- Sr2Pb2YCu3O8 in Pmna: r2SCAN energy offset ΔE to the next same-spin valence band 0.00 eV
- CaY₂BiO₆ in R3, rhombohedral: r2SCAN net magnetization 0.00 μB per atom
- NaBaB₉O₁₅ in R3c, rhombohedral: r2SCAN bulk modulus 50 GPa
- Y₃AuAl₃Si₂ in P-62m, hexagonal: PET-OMat-S (machine-learned potential) E_form -0.74 eV atom⁻¹
- Y₅SbSe₅ in C2/m, monoclinic: r²SCAN+rVV10 Vzz at the Sb nucleus 0.93 ×10²¹ V/m², η of the EFG at Sb 0.83, absolute value of eQV_zz/h at the antimony nucleus 12.2 MHz, highest nuclear quadrupole resonance frequency of antimony 3.32 MHz
- La8CuIn2 in C2/m: r2SCAN E_form -0.30 eV atom⁻¹
- Ca₂LaCu₂Zn₂Si₄ in Immm, orthorhombic: r2SCAN plasma frequency 3.06 eV, Fermi-surface rms average of vF 4.76 ×10⁵ m/s, product of electrical resistivity ρ and carrier mean free path λ 28.7 ×10⁻¹⁶ Ω m², minimum unscreened plasma frequency 2.18 eV, largest intraband plasma frequency 3.44 eV, resistivity scaling figure of merit ρλ for the best axis 21.8 ×10⁻¹⁶ Ω m²
- SrAl₂Sn₂ in P-3m1, trigonal: r2SCAN average imaginary part of the interband relative permittivity (800–2500 nm) 3.4
- SrCu₃Zn₂ in P6/mmm, hexagonal: r2SCAN product of resistivity and electron mean free path along the c direction 7.190 10⁻¹⁶ Ω m²
- Cs₅CuO₂Te in P4/mmm, tetragonal, under 0.5 GPa: PBEsol (remark: doubtful) average electronic part of the relative permittivity 3.930, long-wavelength refractive index n∞ averaged over polarisation directions 1.982
- Ta₅Nb in Cmmm, orthorhombic: r2SCAN PDOS(EF) of tantalum 5d orbitals per eV per atom of Ta 1.07, PDOS(EF) of niobium 4d orbitals per eV per atom of Nb 1.09
- BaPt₃GeSb in Cmcm, orthorhombic: r2SCAN maximum ρλ over the transport axes 35.5 ×10⁻¹⁶ Ω m²